Computed values

- W2Mo2CrN5 (P3m1, #156), at 5 GPa: r2SCAN density of states within about 0.4 eV of the Fermi level 0.638 states/eV per atom
- PtV2Se6 (C2/m, #12), spins ferromagnetic: rev-vdW-DF2 density of states within about 0.4 eV of the Fermi level 0.574 states/eV per atom, spin polarisation near the Fermi level -6.76 %, largest spin moment on one atom 0.486 μB
- MgCd3Te4 (P21/m, #11): revTPSS density of states within about 0.4 eV of the Fermi level 0.230 states/eV per atom
- ZrTi2NiSi4 (Pm, #6), Zr-site Hf, 1 in 4: r2SCAN density of states within about 0.4 eV of the Fermi level 0.543 states/eV per atom
- Ta3W13 (Amm2), -2% uniaxial strain along [010]: PBEsol density of states within about 0.4 eV of the Fermi level 0.404 states/eV per atom, energy relative to the unstrained cell 6.915 meV/atom, uniaxial stress, positive in tension -6.992 GPa
- Sn2Si9C (P3m1, #156), Si-site Co (site 6 of 9), 1 in 27: LDA density of states within about 0.4 eV of the Fermi level 0.206 states/eV per atom
- Ca3MgCuAg (I4/mmm, #139): r2SCAN+SOC density of states within about 0.4 eV of the Fermi level 0.690 states/eV per atom, energy of mixing from Ca3MgAg2 and Ca3MgCu2 in the P4/mmm structure 6.726 meV/atom
- TaRuCoAl (F-43m, #216), Al-site Si, 1 in 8: r2SCAN+rVV10 density of states within about 0.4 eV of the Fermi level 0.348 states/eV per atom, spin polarisation near the Fermi level 97.35 %, net spin moment of the cell 9 μB, largest spin moment on one atom 1.223 μB
- Ag2Au (P-3m1, #164): r2SCAN density of states within about 0.4 eV of the Fermi level 0.257 states/eV per atom
- Cu3SbS4 (Pmn21), Si substituting for Sb, 1 in 4: r2SCAN+SOC density of states within about 0.4 eV of the Fermi level 0.309 states/eV per atom
- HfPdPtAu (F222, #22): r2SCAN density of states within about 0.4 eV of the Fermi level 0.281 states/eV per atom, highest zone-centre vibration of the computed cell 181.0 cm⁻¹, energy of mixing from HfPd2Au and HfPt2Au in the I4/mmm structure -11.00 meV/atom
- Sr2Pt4PdGa3 (P-4m2, #115), neutral Pt vacancy (site 3 of 3), 30-atom cell: PBEsol density of states within about 0.4 eV of the Fermi level 0.410 states/eV per atom
- Ta5Pd (Cmmm, #65): rVV10 density of states within about 0.4 eV of the Fermi level 0.914 states/eV per atom
- Ga2AlN2As (P3m1, #156): HSE06 density of states within about 0.4 eV of the Fermi level 0.077 states/eV per atom
- VPt3Se8 (P2/m, #10): rVV10 density of states within about 0.4 eV of the Fermi level 0.381 states/eV per atom, spin polarisation near the Fermi level 44.93 %, largest spin moment on one atom 1.511 μB
- nickeline (nickel arsenide) (P63/mmc, #194), neutral antisite As on the Ni sublattice, 32-atom cell: r2SCAN density of states within about 0.4 eV of the Fermi level 0.495 states/eV per atom
- NbCu2CoAl2 (Pmma), +2% uniaxial strain along [010]: r2SCAN+rVV10 density of states within about 0.4 eV of the Fermi level 0.538 states/eV per atom, energy relative to the unstrained cell 1.346 meV/atom, uniaxial stress, positive in tension 1.285 GPa
- AuCu6Sn5 (P-6m2, #187), neutral Cu vacancy (site 3 of 3), 36-atom cell: PBEsol density of states within about 0.4 eV of the Fermi level 0.371 states/eV per atom
- TiWCo9Cu (R3m, #160): r2SCAN (remark: doubtful) density of states within about 0.4 eV of the Fermi level 0.802 states/eV per atom, spin polarisation near the Fermi level -64.11 %, shear modulus (Hill average) 80.49 GPa, Young's modulus (Hill average) 215.2 GPa, elastic constant C11 347.0 GPa, elastic constant C12 205.2 GPa
- Zr4SiGe (I422): TM density of states within about 0.4 eV of the Fermi level 0.560 states/eV per atom, energy of mixing from Zr2Si and Zr2Ge in the I4/mcm structure 2.654 meV/atom
- BaSr (P63/mmc, #194), neutral Ba vacancy, 36-atom cell: LDA density of states within about 0.4 eV of the Fermi level 1.586 states/eV per atom
- Cu2GeSe3 (copper germanium selenide) (P31m, #157): revTPSS density of states within about 0.4 eV of the Fermi level 0.453 states/eV per atom
- Mg2CdGe4O7 (R3m): PBEsol density of states within about 0.4 eV of the Fermi level 0.222 states/eV per atom
- VMoNi4 (Pmmm, #47), 1 + 1 superlattice: optB86b-vdW density of states within about 0.4 eV of the Fermi level 0.810 states/eV per atom